First-principles data

| Formula | Space group | Functional | Mass enhancement by DMFT | Electronic heat capacity coefficient γ by DMFT, per formula unit [mJ/(mol K²)] | Instantaneous local moment by DMFT [μB] | Lasting local moment by DMFT [μB] | Paramagnet's gap by DMFT [eV] |
|---|---|---|---|---|---|---|---|
| ZrTaN | P4/nmm, No. 129 | PBEsol+DMFT at 600 K, paramagnetic | 1.04 | 3.9 | 1.657 | 0.08 | 0.0 |